First-principles data

PBEsol+DMFT predicts that W3Nb2C2N3 [No. 187] has an electronic specific heat coefficient of 6.14 mJ/(mol K²). PBEsol+DMFT predicts that alpha-PtTi (biaxial ε_∥ = +2%, (100) plane) has an electronic specific heat coefficient of 6.620 mJ/(mol K²). PBEsol+DMFT predicts that Ni8Pt2Co [No. 12] has an electronic specific heat coefficient of 212.4 mJ/(mol K²). PBEsol+DMFT predicts that TaCo2Ga [Fm-3m] has an electronic specific heat coefficient of 20.632 mJ/(mol K²). PBEsol+DMFT predicts that the (110) GaCo4Sc5 surface [No. 123] (film thickness 4.4 Å) has an electronic specific heat coefficient of 38.16 mJ/(mol K²). PBEsol+DMFT gives NiPtCo4 [No. 191] (6 GPa) an electronic specific heat coefficient of 175.38 mJ/(mol K²). PBEsol+DMFT predicts that CoCN2 [P63/mmc] has an electronic specific heat coefficient of 5.560 mJ/(mol K²). PBEsol+DMFT predicts that the (110) AlZnCoRh surface [No. 216] (film thickness 8.2 Å) has an electronic specific heat coefficient of 30.208 mJ/(mol K²). PBEsol+DMFT predicts that Zn2V [No. 191] (fixed VCu2 cell) has an electronic specific heat coefficient of 24.264 mJ/(mol K²). PBEsol+DMFT gives the (100) CoIr2Mo surface [No. 139] (film thickness 5.7 Å) an electronic specific heat coefficient of 40.64 mJ/(mol K²). PBEsol+DMFT gives NbPt2S5Se [P3m1] an electronic specific heat coefficient of 7.083 mJ/(mol K²). PBEsol+DMFT gives WRuIrRh [Pmmm] an electronic specific heat coefficient of 4.400 mJ/(mol K²). PBEsol+DMFT gives GaCoZnSc [No. 216] an electronic specific heat coefficient of 10.416 mJ/(mol K²). PBEsol+DMFT gives VW2S6 [Cm] (on the lattice of TaW2S6) an electronic specific heat coefficient of 11.655 mJ/(mol K²). PBEsol+DMFT gives Al4CoAg3 [No. 123] an electronic specific heat coefficient of 10.368 mJ/(mol K²). PBEsol+DMFT predicts that IrRuLaB2 [No. 119] (fixed LaRuCoB2 cell) has an electronic specific heat coefficient of 4.765 mJ/(mol K²).